Simulation summary

CuSSb (Pnma) by derived from VASP (r2SCAN) and from the RPA on formation and cohesion (on r2SCAN's orbitals) → excess of the RPA's formation energy over the functional's -0.005 eV per atom
MoSi2-type Ti2Zn by derived from VASP (r2SCAN) and from the RPA on formation and cohesion (on r2SCAN's orbitals) → excess of the RPA's formation energy over the functional's 0.013 eV per atom